With DFT (PBE), we obtain for Fe2BSb (space group P21, No. 4) (remark: another spin order may be lower) a magnetic moment of 3.66 μB per formula unit.
Calculations on Sc7P3 (space group P63mc, No. 186) with r2SCAN meta-GGA (remark: the magnetic order is undecided) yield a total magnetic moment of 1.10 μB per formula unit.
Calculations on ScHf6TiN10 (space group C2/m) with r2SCAN meta-GGA yield a total magnetic moment of 0.00 μB per formula unit.
With DFT (PBE), we obtain for CrFe5N2 (space group C2, No. 5) a magnetic moment per formula unit of 9.00 μB.
Calculations on MnP-type PtGe with r2SCAN meta-GGA yield a magnetic moment of 0.00 μB/formula unit.
With r²SCAN+rVV10, we obtain for SnVO3F (space group P21, No. 4) (remark: the magnetic order is undecided) a net moment per formula unit of 2.00 μB.
With r²SCAN+D4, we obtain for AuGaCl5 (space group C2, No. 5) a total spin moment per formula unit of 0.00 μB.
Calculations on Sc3Fe2RuSi3 (space group Amm2, No. 38) with r²SCAN+SOC (remark: another spin order may be lower) yield a total spin moment per formula unit of 1.33 μB.